DFT results

formula  space group  functional  remark  result
Mo2Ta  I4/mmm  PET-OMAD-S (machine-learned potential)  -  polycrystalline shear modulus in the Voigt-Reuss-Hill approximation 83.68 GPa; polycrystalline Young's modulus (Hill) 224.4 GPa; isotropic Poisson ratio (VRH) 0.341; polycrystalline longitudinal sound velocity 5.183 km s⁻¹; transverse wave speed c_T in a polycrystalline solid 2.548 km s⁻¹; Debye temperature from elastic constants 337.9 K
AgSrP  I41md  r²SCAN  -  ρ_calc 5.29 g cm⁻³; energy above the lowest-energy combination of other phases 61 meV atom⁻¹; atomisation energy per atom 3.51 eV/atom
AlGa2As3  I-4m2  GGA-PBEsol  doubtful  lattice thermal conductivity (κ_xx + κ_yy + κ_zz)/3 at room temperature with one isotope per element 30.73 W/mK
AuNaTe  P21/m  HSE06 with spin-orbit coupling  -  ΔE_g (smallest vertical gap minus band gap, HSE06 with SOC) 0.26 eV; SOC-induced band gap narrowing (HSE06) 0.08 eV